Calculated properties

- orthorhombic TbCu(SO4)(OH)3 (Pnma, No. 62): PBEsol+DMFT at 600 K, paramagnetic (remark: 4f moments left out) maximum root-mean-square z component of the instantaneous local moment in DMFT 0.96 Bohr magnetons, long-time local moment from DMFT 0.90 Bohr magnetons
- CuMoO4-III, (101)-oriented surface, O-terminated, with O beneath, from the bulk band edges: HSE06 conduction band minimum below the vacuum level 5.74 eV
- monoclinic Ga4Al3N5As2 (Cm, No. 8): r2SCAN density ρ 5.052 g/cm3, nearest-neighbor distance averaged over all atoms 1.986 Å, lattice parameter along the a axis 25.15 Å, unit-cell parameter b 3.348 Å, c lattice constant 4.600 Å, angle between the a and c axes of the conventional cell 100.3 degrees
- FeSi(100)/Hf2N2S(0001) heterointerface: r2SCAN+rVV10 with HSE06 band edges Ev(FeSi) - Ev(Hf2N2S) 0.444 eV, Ec(FeSi) - Ec(Hf2N2S) 0.150 eV
- triclinic BaSrYWO6 (P-1, No. 2): HSE06 calculated E_gap 1.20 eV
- hexagonal Ba3Te2O9 (P6_3/mmc, No. 194), N_O, site 6h at 0.86 0.71 0.25, in the growth that favours it most: r2SCAN with HSE06 band edges defect formation energy at mid-gap 4.27 eV
- orthorhombic RbPdRhF6 (Imma, No. 74): r2SCAN F 2p orbital occupancy per atom 5.6, F 2p-band center vs. VBM (occupied states) -4.56 eV
- trigonal PaRu3Ga2 (P-3m1, No. 164): r2SCAN partial DOS of Pa 6d states at EF per eV and Pa atom 0.18, partial DOS of Pa 5f states at EF per eV and Pa atom 0.22, partial DOS of Ru 4d states at EF per eV and Ru atom 0.43, partial DOS of Ga 4s states at EF per eV and Ga atom 0.046, partial DOS of Ga 4p states at EF per eV and Ga atom 0.12
- C11H4F3NS (P-1): r2SCAN+rVV10 dNN(C–H) 1.08 Å, dNN(C–N) 1.31 Å, dNN(C–F) 1.33 Å, distance between nearest carbon atoms 1.38 Å, dNN(C–S) 1.73 Å
- monoclinic Co4RhIr3 (C2/m, No. 12): r2SCAN electric field gradient asymmetry η at the rhodium nucleus 0.95
- TaN(11-20) [P-62m]/cubic GeTe(100) stack: r2SCAN+rVV10 shortest interfacial contact distance 1.99 Å
- monoclinic BaMnB2O5 (P2_1/c, No. 14): r2SCAN+U mean Bader charge on barium atoms 1.66 e, mean Bader charge on manganese atoms 1.53 e, mean Bader charge on boron atoms 2.40 e, mean Bader charge on oxygen atoms -1.60 e